{"formula": "1T-TiSeS", "sg": "No. 156", "xc": "r2SCAN+rVV10", "V/N [A^3/atom]": 20.7}
{"formula": "HfZr₂N₃", "sg": "No. 71", "xc": "DFT (r2SCAN)", "bare plasma frequency ωpl [eV]": 8.00, "Fermi-surface rms average of vF [×10⁵ m/s]": 9.69, "ρλ [×10⁻¹⁶ Ω m²]": 7.77, "lowest Drude plasma frequency [eV]": 7.05, "largest principal plasma frequency [eV]": 8.84, "figure of merit ρλ along the optimal transport axis [×10⁻¹⁶ Ω m²]": 6.61}
{"formula": "MoAu₈", "sg": "No. 139", "xc": "PET-OMat-S (machine-learned potential)", "elastic modulus C44 [GPa]": 26.46, "Poisson's ratio (Hill)": 0.435, "longitudinal sound speed in the polycrystalline material [km s⁻¹]": 3.034, "transverse sound velocity vt of the polycrystalline aggregate [km s⁻¹]": 1.029, "Debye temperature derived from elastic moduli [K]": 133.4}
{"formula": "HoTl₃", "sg": "No. 221", "case": "(110) surface, 2 Tl termination above HoTl", "xc": "DFT (r2SCAN)", "work function [eV]": 3.84}
{"formula": "CrAu₇Bi", "sg": "No. 6", "xc": "DFT (r2SCAN)", "largest atomic magnetic moment [μB]": 3.82, "net magnetization [T]": 0.00, "magnitude of the spin polarization at the Fermi level [%]": 2, "energy gain of the FM state over the most stable alternative spin configuration [meV per magnetic atom]": -56}
{"formula": "La₂MgAu₃Zn₄", "sg": "No. 115", "xc": "DFT (r2SCAN)", "ε2^inter(0.5 eV)": 88, "ε2^inter(0.75 eV)": 47, "ε2^inter(1 eV)": 28, "ε2^inter(1.25 eV)": 19, "ε2^inter(1.5 eV)": 15, "ε2^inter(2 eV)": 12}
{"formula": "CrUOSe₂", "sg": "No. 12", "xc": "DFT (r2SCAN)", "number of 3d electrons per chromium atom in filled states": 4.6, "mean energy of the filled chromium 3d states measured from the Fermi level [eV]": -2.79, "number of 6d electrons per uranium atom in filled states": 1.5, "mean energy of the filled uranium 6d states measured from the Fermi level [eV]": -4.79, "number of 5f electrons per uranium atom in filled states": 3.1, "mean energy of the filled uranium 5f states measured from the Fermi level [eV]": -0.58}
{"formula": "Ba₃TiMo₂O₉", "sg": "No. 5", "xc": "r2SCAN+U", "mean Bader basin volume V_Bader of Ba [Å^3]": 20.8, "mean Bader basin volume V_Bader of Ti [Å^3]": 7.0, "mean Bader basin volume V_Bader of Mo [Å^3]": 10.3, "mean Bader basin volume V_Bader of O [Å^3]": 12.2}
{"formula": "ordered InSb₀.₁₂₅As₀.₈₇₅", "sg": "No. 216", "xc": "r2SCAN+rVV10", "remark": "may be too low, without LO-TO splitting", "highest phonon frequency ω_max [cm⁻¹]": 226}
{"formula": "Cs2Co3Sb3", "sg": "P63/mcm", "xc": "r2SCAN+rVV10", "compression modulus [GPa]": 37}
{"formula": "Ti₁₃Ni₂", "sg": "No. 2", "xc": "DFT (r2SCAN)", "shortest Ti–Ni distance [Å]": 2.45, "minimum Ti–Ti interatomic distance [Å]": 2.70}
{"formula": "HfNiPtZn", "sg": "No. 119", "xc": "DFT (r2SCAN)", "V/N [A^3/atom]": 14.8}